First-principles data

r2SCAN+rVV10 gives francisite (BiCu3O2(SeO3)2Cl) a hole mass within layers of 1.6 m_e, a hole density of states mass of 1.9 m_e, an effective density of valence states at 300 K of 6.6e+19 per cm³, a distance to the next valence band of its spin of 0.20 eV and a distance to the valence top of the other spin of 0.08 eV.